{"formula": "BP(110) contacted by Pd2B", "xc": "r²SCAN", "interface energy per unit area [J/m2]": 1.28}
{"formula": "diamond(110) contacted by ZrVSi", "xc": "r²SCAN", "interface energy per unit area [J/m2]": 3.22}
{"formula": "Si(111) contacted by VSi2", "xc": "r²SCAN", "interface energy per unit area [J/m2]": 1.92}
{"formula": "AlGaAs2(110) contacted by ZrSi2", "xc": "r²SCAN", "interface energy per unit area [J/m2]": 0.819}